[r²SCAN] Fe2Pt (Immm, orthorhombic): compression modulus = 198 GPa
[r²SCAN] BaSrSnO4 (Cmcm, orthorhombic): elastic tensor component C11 = 200 GPa, elastic tensor component C12 = 75.7 GPa, elastic tensor component C13 = 68.5 GPa, elastic tensor component C22 = 219 GPa, elastic tensor component C23 = 75.7 GPa, elastic tensor component C33 = 200 GPa
[r2SCAN+rVV10] Cu3SF (P1, triclinic): ρ = 5.99 g/cm³, signed distance to the hull of all other phases (positive above) = 60 meV/atom, density of states at the Fermi level = 0.13 per eV per atom
[HSE06 + spin-orbit coupling] MgSe0.5625Te0.4375/Hg0.625Mg0.375Se heterojunction, strained to GaSb (001): conduction band offset (Hg0.625Mg0.375Se relative to MgSe0.5625Te0.4375) = -1.750 eV, valence band offset (MgSe0.5625Te0.4375 relative to Hg0.625Mg0.375Se) = -0.175 eV, calculated band gap of MgSe0.5625Te0.4375 = 2.847 eV, calculated band gap of Hg0.625Mg0.375Se = 0.922 eV
[r²SCAN] K2Bi2O5 (P1, triclinic): formation energy = -1.34 eV/atom
[r²SCAN] K2LiVO4 (C2/m, monoclinic): shear modulus μ = 15 GPa, Young's modulus (Y) = 41 GPa
[HSE] TlK2InCl4 (P2/m): lowest zone-center optical phonon frequency (negative if imaginary) = 26.59 1/cm
[r²SCAN] zavaritskite (BiOF) (remark: without LO-TO splitting): highest phonon wavenumber at q = 0 (without LO–TO splitting) = 476 1/cm
[r²SCAN] CaAu2Si2 (P4/nmm): minimum gold–silicon bond distance d_min = 2.43 Å, minimum calcium–silicon bond distance d_min = 3.23 Å
[r²SCAN] Ti2Pb (P63/mmc, hexagonal): shear modulus μ = 54 GPa, Young's modulus (Y) = 139 GPa
[r²SCAN] LaRhPdGa2 (I-4m2, tetragonal): L* value = 77, CIELAB a* = 2, colour coordinate b* = 4, colour coordinate C* (CIELAB) = 5
[r²SCAN] Pd8InGa2 (C2/m, monoclinic): N(EF) = 0.36 per eV per atom
[r²SCAN] Sr2Ca3Si7 (P-62m, hexagonal): Si 3p PDOS per atom integrated over occupied states = 3.4, DOS-weighted average of E − EF over occupied Si 3p states = -3.13 eV
[r²SCAN] L12 Ni3Cu: formation energy = 0.05 eV/atom
[r²SCAN] defect chalcopyrite HgAl2S4: shear modulus μ = 23 GPa, Young's modulus (Y) = 59 GPa
[AMSET, without screening, in r2SCAN with spin-orbit coupling] Cu2ZnGeTeS3 (Cm, monoclinic), temperature: 900, carriers: electrons, doping: 19: n-type carrier mobility at 900 K computed with AMSET = 52 cm2/V·s, S (AMSET, ne = 10¹⁹ cm⁻³, T = 900 K) = -345 μV/K